Crystal  Space group  Theory  Occupation n_3d per Ni atom  Occupied Ni 3d band centre relative to the VBM [eV]  Occupation n_5d per Hf atom  Occupation n_3p per Cl atom  Occupied Cl 3p band centre relative to the VBM [eV]
trigonal NiHfCl$_6$  P$\bar{3}$1c  r2SCAN+U+rVV10  8.3  -2.83  2.4  5.4  -1.71